First-principles data

crystal, symmetry, case, functional, remark, result
a-(Al2O3)0.717(B2O3)0.17(SiO2)0.113, -, -, r2SCAN+rVV10, a learned potential made the glass, Cahill–Pohl κ_min at 300 K 1.4 W/mK; high-temperature minimum thermal conductivity (Cahill model) 1.9 W/mK; longitudinal sound velocity vl 7.87 km/s; transverse elastic wave velocity 4.39 km/s
V2Cu2C, "R-3m, No. 166", -, PET-OMat-S (machine-learned potential), -, K0 154 GPa
MoZn3, "Pm-3m, No. 221", -, r²SCAN, -, imaginary dielectric function ε2 (interband only) at 0.5 eV 15; imaginary dielectric function ε2 (interband only) at 0.75 eV 12; imaginary dielectric function ε2 (interband only) at 1 eV 10; imaginary dielectric function ε2 (interband only) at 1.25 eV 8.8; imaginary dielectric function ε2 (interband only) at 1.5 eV 9.1; imaginary dielectric function ε2 (interband only) at 2 eV 11
Ca2(BO3)Cl, "P21/c, No. 14", temperature: 300 K, r²SCAN, -, Λ_median of heat-carrying phonons 20 nm; median group speed of heat-conducting phonon modes 3.1 km/s; median relaxation time of heat-carrying phonons 6.1 ps
In4TeS, "C2/m, No. 12", periodic 2/2 multilayer, GGA-PBEsol, -, calculated bandgap 0.0 eV
Ba6Ni5O15, "R32, No. 155", -, r2SCAN+U shifted to the HSE06 gap, -, ordinary refractive index at 589 nm 2.41; RI at 589 nm (along c) 2.68
Sc2Te2Se, "Cc, No. 9", strained +1.5% in shear between [010] and [001], HSE06, -, lowest zone-center optical phonon frequency (negative if imaginary) 59.76 cm-1
In4SbAs3, "P-43m, No. 215", "neutral vacancy on the In sublattice (V_In), In-rich", r2SCAN+rVV10, -, E_f (unrelaxed) 3.95 eV